{"formula": "SnSe2(0001)/OsP2(010) heterostructure", "xc": "r2SCAN+rVV10 with HSE06 band edges", "valence band offset (SnSe2 relative to OsP2) [eV]": 0.22, "conduction band offset (SnSe2 relative to OsP2) [eV]": 0.11}
{"formula": "P63mc ZnO(11-20) on P-4m2 AlInP2(100) [zincblende (110)], fit 2", "xc": "r2SCAN+rVV10 with HSE06 band edges", "valence band offset (ZnO relative to AlInP2) [eV]": -1.01, "conduction band offset (ZnO relative to AlInP2) [eV]": -0.675}